crystal, symmetry, case, functional, remark, result
Rb2SnO2, P212121, -, r2SCAN, -, field gradient Vzz (Sn) -23.7 ×10²¹ V/m²; field gradient's asymmetry (Sn) 0.40
monoclinic Ba2LaBiO6, "C2/m, monoclinic", -, r2SCAN, has imaginary modes, most imaginary phonon frequency -32 cm-1; highest phonon frequency 647 cm-1
orthorhombic La3Au4Zn4, "Immm, orthorhombic", -, r2SCAN, -, volume 22 Å³/atom
tetragonal NiCu5Zn2, "P4/mmm, tetragonal", -, r2SCAN, -, shear modulus 53.0 GPa; Young's modulus 143 GPa; Poisson ratio 0.35; density 8.98 g/cm³; hydrostatic bulk modulus 157 GPa; universal anisotropy index 2.2
triclinic niobium trisulfide, -, -, r²SCAN + spin-orbit coupling, "The undoped crystal's own electrons and holes change the coefficient by 10 μV/K or more up to 10¹⁹ per cm³ at 600 K and up to 10²⁰ at 900 K, and the second set's often at heavier doping and lower temperature too. Those values, of which some even have their sign reversed, hang on the gap, and on giving electrons and holes the same relaxation time. r2SCAN usually makes a gap too narrow. HSE06 gives these bands a gap of 1.09 eV", "undoped conductivity over relaxation time (third, 300 K) 0.00029 ×10¹⁸ per Ω m s; undoped conductivity over relaxation time (third, 600 K) 0.055 ×10¹⁸ per Ω m s; undoped conductivity over relaxation time (third, 900 K) 0.33 ×10¹⁸ per Ω m s"
In5AuSb6, C222, -, PET-MAD-S 1.6 (machine-learned potential), -, bulk modulus 47 GPa
Na2Ca3B5O8(SO4)2(OH)2Cl, C2/c, -, r2SCAN, -, field gradient Vzz (Cl) 2.13 ×10²¹ V/m²; field gradient's asymmetry (Cl) 0.60; quadrupole coupling size (Cl) 4.21 MHz; highest NQR line (Cl) 2.23 MHz
monoclinic Li2HgSiS3Se, "Cc, monoclinic", -, PET-OMat-S (machine-learned potential), -, transverse speed of sound in a polycrystal 2.069 km/s; elastic Debye temperature 244.4 K
orthorhombic Ba2PdO3, "Immm, orthorhombic", -, r2SCAN, -, distance to the next valence band 0.24 eV
PbScO2F, P21/m, -, r2SCAN, -, volume 16 Å³/atom
orthorhombic Y2Fe3, "Cmce, orthorhombic", -, r2SCAN, -, net moment 0.0 μB/atom
MgTe, F-43m, Sc on Mg's site, r²SCAN+rVV10 with HSE06 band edges, -, emission width at 300 K (hole capture at charge 0) 0.31 eV